{"formula": "monoclinic HfSnGe2O8", "sg": "C2/m, monoclinic", "xc": "HSE06 hybrid DFT", "theoretical min. direct gap [eV]": 3.725}
{"formula": "monoclinic RbMnNpS4", "sg": "P21/m, monoclinic", "xc": "HSE06 hybrid DFT", "theoretical Eg [eV]": 0.52}
{"formula": "PdSeO3", "case": "P substituting for O (3-fold site) in a sheet, 1 in 18", "xc": "HSE06 hybrid DFT", "remark": "doubtful: it relaxed to a cell whose proportions differ from the given one's by over 8%", "ionization potential (IP) [eV]": 5.92}
{"formula": "cubic MgHfPdIn", "sg": "F-43m, cubic", "xc": "r2SCAN meta-GGA", "absorptive part of the interband relative permittivity at 0.5 eV": 21, "absorptive part of the interband relative permittivity at 0.75 eV": 33, "absorptive part of the interband relative permittivity at 1 eV": 39, "absorptive part of the interband relative permittivity at 1.25 eV": 23, "absorptive part of the interband relative permittivity at 1.5 eV": 16, "absorptive part of the interband relative permittivity at 2 eV": 10}
{"formula": "orthorhombic Y2Si3", "sg": "Imm2, orthorhombic", "xc": "r2SCAN meta-GGA", "intrinsic resistivity at 300 K [μΩ-cm]": 50.1}
{"formula": "tetragonal MoCr2Rh5", "sg": "I4/mmm, tetragonal", "xc": "r2SCAN meta-GGA", "partial DOS of Mo 4d states at EF per eV and Mo atom": 1.23, "partial DOS of Cr 3d states at EF per eV and Cr atom": 0.85, "partial DOS of Rh 4d states at EF per eV and Rh atom": 0.71}
{"formula": "P-43m Cu3NbS4(110) on a F-43m CdSe(110) substrate", "xc": "r2SCAN+rVV10 with HSE06 band edges", "valence band offset ΔEv (positive if lower in CdSe) [eV]": 0.118, "conduction band offset ΔEc (positive if lower in CdSe) [eV]": 1.31}
{"formula": "SrSnO3/Na0.5Ag0.5Nb0.25Sb0.75O3 on AgTaO3(001)", "xc": "a dielectric-dependent hybrid + SOC", "remark": "this method failed a lab check: barrier for electrons", "conduction band offset ΔEc (positive if lower in SrSnO3) [eV]": -0.934}
{"formula": "monoclinic Ti8C4N3", "sg": "C2/m, monoclinic", "xc": "r2SCAN meta-GGA", "unscreened intraband plasma energy [eV]": 3.58, "smallest principal value of unscreened ħω_p [eV]": 3.40, "energy of the lowest plasmon mode [eV]": 12.30, "solar absorptance of an opaque sample [%]": 48, "T_lum (film thickness 10 nm) [%]": 34, "energy width ΔE of the hyperbolic window [eV]": 0.00}
{"formula": "Sr3BiRhO6", "sg": "R-3c", "xc": "r2SCAN meta-GGA", "electron effective mass in the ab plane [mₑ]": 5.5, "electron effective mass along c [mₑ]": 4.9}
{"formula": "zavaritskite (bismuth oxyfluoride)", "case": "hole transport", "xc": "HSE06 + SOC", "peak τ-scaled power factor σS²/τ at 300 K [×10¹⁰ W/(m K² s)]": 14, "peak τ-scaled power factor σS²/τ at 600 K [×10¹⁰ W/(m K² s)]": 34, "peak τ-scaled power factor σS²/τ at 900 K [×10¹⁰ W/(m K² s)]": 49}
{"formula": "orthorhombic SrHo2CuO5", "sg": "Pnma, orthorhombic", "xc": "r2SCAN+U", "holmium 5d occupation number per atom": 1.3, "centroid of the occupied Ho 5d PDOS (E_VBM = 0) [eV]": -2.86, "copper 3d occupation number per atom": 9.2, "centroid of the occupied Cu 3d PDOS (E_VBM = 0) [eV]": -3.56, "oxygen 2p occupation number per atom": 5.1, "centroid of the occupied O 2p PDOS (E_VBM = 0) [eV]": -2.10}
{"formula": "orthorhombic Mg3HgSSe3", "sg": "Amm2, orthorhombic", "xc": "DFT (PBEsol)", "remark": "doubtful", "static dielectric constant ε0": 9.7}
{"formula": "CoTiTeO6", "sg": "P-31c", "xc": "r2SCAN+U", "average Bader volume per Co atom [Å^3]": 9.8, "average Bader volume per Ti atom [Å^3]": 6.8, "average Bader volume per Te atom [Å^3]": 8.4, "average Bader volume per O atom [Å^3]": 12.5}
{"formula": "hexagonal ScRe3Al8", "sg": "P6/mmm, hexagonal", "xc": "r2SCAN meta-GGA", "theoretical Eg [eV]": 0.00}
{"formula": "tetragonal Pd2CuAl3", "sg": "P4/mmm, tetragonal", "xc": "r2SCAN meta-GGA", "absorptive part of the interband relative permittivity at 3 eV": 12, "absorptive part of the interband relative permittivity at 5 eV": 5.6}
{"formula": "trigonal AlSiTe3", "sg": "P-31m, trigonal", "xc": "r2SCAN+rVV10 and r2SCAN", "Fröhlich α (electrons)": 0.375, "conduction-band polaron binding energy [meV]": 12, "polaronic electron mass [mₑ]": 0.41, "average energy of the polar longitudinal-optic modes [meV]": 31}
{"formula": "tetragonal Zr5VAu2", "sg": "P-4m2, tetragonal", "xc": "r2SCAN meta-GGA", "absolute local spin moment on V including SOC [Bohr magnetons]": 2.12}
{"formula": "rhombohedral Cs2Zr(BO3)2", "sg": "R-3m, rhombohedral", "xc": "r2SCAN + SOC", "spin splitting ΔEVB [meV]": 0.00, "VB spin-splitting coefficient α [eV Å]": 0.00, "SOC-induced conduction-band spin splitting [meV]": 0.00, "spin-splitting strength α in the conduction band [eV Å]": 0.00}
{"formula": "Cu2GeSe3", "sg": "Cc", "xc": "r2SCAN meta-GGA", "mass per unit volume [g/cm³]": 5.61, "decomposition energy (negative if stable) [meV/atom]": 12, "crystal binding energy relative to isolated atoms [eV per atom]": 3.50, "experiment": "Cu2GeSe3 (ZnS type): density 5.65 g/cm³ (X-ray)"}
{"formula": "tetragonal Zr5Mn4Ir", "sg": "P4/mmm, tetragonal", "xc": "r2SCAN meta-GGA", "maximum ρλ over the transport axes [×10⁻¹⁶ Ω m²]": 156}
{"formula": "monoclinic Ca2BiInO6", "sg": "P21/c, monoclinic", "xc": "r2SCAN shifted to the HSE06 gap", "principal refractive index at 589 nm (26° from a)": 2.22, "refractive index along the b axis at 589 nm": 2.23, "refractive index at 61° from [001] at a wavelength of 589 nm": 2.23}
{"formula": "rhombohedral Ti2GaN", "sg": "R-3m, rhombohedral", "xc": "DFT (PBEsol)", "volume per atom [Å^3/atom]": 12.7}
{"formula": "monoclinic bismuth diselenide", "sg": "C2/m, monoclinic", "xc": "r2SCAN+rVV10", "volume per atom [Å^3/atom]": 27.8}